crystal & symmetry & theory & absorption of a small sphere in water (400 to 700 nm) [μm²/μm³] & absorption of a small sphere in water (700 to 1350 nm) [μm²/μm³] \\
\hline
Y2Rh5Al2Sn & P4/mbm & r2SCAN & 20 & 4.2 \\